First-principles data

Q: What does HSE give for InGa2Al3As4Sb2 [Cm] (ε = +3% along [100], all other strain components zero)?
A: The calculated band gap is 0.7 eV.